Simulation summary

| crystal | symmetry | method | remark | result |
|---|---|---|---|---|
| rhombohedral GaSi3 | R-3m | DFT-r2SCAN | - | cell volume V (hexagonal axes) 504.0 Å³; number of formula units Z 6; volume per atom 21.00 Å³ |
| monoclinic La2NiTiO6 | P2_1/c | r2SCAN+U+rVV10 | - | unit cell volume (20 atoms) 241.2 Å³ |
| orthorhombic Pb4SnS3Se2 | Imm2 | SCAN+rVV10 | - | unit cell volume 541.8 Å³; number of formula units Z 2 |
| monoclinic K2Na2Bi2Si2O7(CO3)2 | C2 | r2SCANh | - | unit-cell volume (46 atoms) 627.4 Å³ |
| CoIrF6 | R-3 | r2SCAN+U | - | unit-cell volume (hexagonal axes) 298.8 Å³; number of atoms in the cell 24 |
| hexagonal TiSSe | P-6m2 | GFN1-xTB (tight binding) | doubtful: it relaxed to a cell whose proportions differ from the given one's by over 8% | conventional cell volume 108.1 Å³; number of atoms in the cell 6 |
| Cr3Ru3P2 | Pm | PET-OMat-S (machine-learned potential) | - | unit-cell volume (8 atoms) 102.4 Å³; volume per atom 12.80 Å³ |
| orthorhombic ZrCu2SiGe | Cmcm | DFT-PBEsol | doubtful: it relaxed to a cell whose proportions differ from the given one's by over 8% | cell volume (Z = 4) 291.5 Å³ |
| orthorhombic TaTi3Mo4 | Pmmm | DFT-HSE06 | - | conventional cell volume 126.5 Å³; number of atoms in the cell 8 |
| hexagonal Mg5ZnO6 | P-6m2 | DFT-r2SCAN | - | volume of the unit cell 132.1 Å³; number of formula units Z 1 |
| orthorhombic YLuPt2In4 | Amm2 | MACE-MPA-0 (machine-learned potential) | - | conventional cell volume (Z = 2) 353.9 Å³; volume per atom 22.12 Å³ |
| hexagonal BaTl2 | P6_3/mmc | PET-OMat-S (machine-learned potential) | - | unit-cell volume (6 atoms) 215.9 Å³; volume per atom 35.98 Å³ |
| tetragonal Mn3P | I-4 | DFT-PBEsol | - | unit cell volume 336.6 Å³; number of formula units Z 8 |
| orthorhombic K2AgAsSe4 | Fddd | DFT-PBE | - | cell volume (Z = 8) 2028 Å³; volume per atom 31.68 Å³ |
| LiYAuGa | F-43m | DFT-r2SCAN | - | volume of the unit cell (16 atoms) 291.5 Å³; volume per atom 18.22 Å³ |
| tetragonal NaHgAs | P4/nmm | DFT-PBEsol | - | volume of the unit cell 141.1 Å³; number of formula units Z 2; volume per atom 23.52 Å³ |
| orthorhombic BaHgFeAs2 | F222 | DFT-PBE | - | cell volume V (20 atoms) 487.4 Å³ |
| monoclinic NaAgSb2 | P2_1/m | r2SCAN+rVV10 | - | conventional cell volume (Z = 2) 208.6 Å³ |
| 2H-molybdenum ditelluride | P6_3/mmc | DFT (LDA) | - | unit cell volume (6 atoms) 144.3 Å³ |
| Ca2LaO2 | R-3m | r2SCAN+rVV10 | - | volume of the conventional unit cell (hexagonal axes) 292.0 Å³; number of atoms in the cell 15 |
| cubic Y7Fe14Co8 | Fm-3m | DFT-r2SCAN | - | unit cell volume 1840 Å³; number of atoms in the cell 116 |
| rhombohedral Sr2Rh3Zn | R-3m | DFT-r2SCAN | - | cell volume V (hexagonal axes) 343.3 Å³; number of formula units Z 3 |
| tetragonal Sr2GeAl7 | P-4m2 | SevenNet-0 (machine-learned potential) | - | conventional cell volume 223.4 Å³; number of atoms in the cell 10 |
| Zr3PtN | Cmcm | DFT-r2SCAN | - | cell volume V 342.4 Å³; number of atoms in the cell 20 |